Calculated properties

AuZn3 in #194 by PET-MAD-S 1.6 (machine-learned potential) => unit cell volume 118.9 Å³, number of atoms in the cell 8, volume per atom 14.87 Å³
Si7Ge in #215 by GGA-PBEsol => unit cell volume 162.7 Å³, number of formula units Z 1, volume per atom 20.34 Å³
Sc2CuAl3 in #8 by r2SCAN meta-GGA => unit cell volume 211.4 Å³, number of formula units Z 2
Ir2CoGa in #123 by GGA-PBEsol (remark: not the ground state) => unit cell volume 51.91 Å³, number of atoms in the cell 4
PtMoO5 in #14 by r2SCAN+rVV10 => unit cell volume 307.7 Å³, number of formula units Z 4
SnSi3O8 in #71 by PET-OMAD-S (machine-learned potential) => unit cell volume 214.3 Å³, number of formula units Z 2
Fe2PtNi5 in #25 by GGA-PBEsol => unit cell volume 180.5 Å³, number of formula units Z 2
Sn2Zn3O5 in #44 by SevenNet-l3i5 (machine-learned potential) => unit cell volume (Z = 2) 337.7 Å³